compound; symmetry; method; calculated least direct gap [eV]; calculated band gap with spin-orbit coupling [eV]
Cs2Ag2ZrS4; P42/mcm; HSE06 hybrid DFT; 3.60; 3.07
CaAlTaO5; C2/c; HSE06 hybrid DFT; 5.65; 5.54